According to HSE06+BSE, ordered Mg0.8Zn0.2O (#87) (+1.5% biaxial strain in the (100) plane) has a refractive index n at 589 nm with electron-hole interaction of 1.895.

According to TASK, Zn substituting for Cu (site 2 of 2) in Cu6InSn (P-6m2) (1 in 18) has an average DOS within approximately ±0.4 eV of the Fermi level of 0.246 states/eV per atom.

At the r²SCAN+rVV10 level, Bi2Se3 (#11) (at 300 K) shows a phonon frequency below which 50% of the heat is carried of 20 1/cm and a phonon frequency below which 90% of the heat is carried of 74 1/cm.

At the r2SCAN level, ordered Ta0.5Nb0.5Fe2 (#216) shows a NN Fe–Fe separation of 2.43 Å, a nearest-neighbour Nb–Fe distance of 2.85 Å and a nearest-neighbour Ta–Fe distance of 2.85 Å.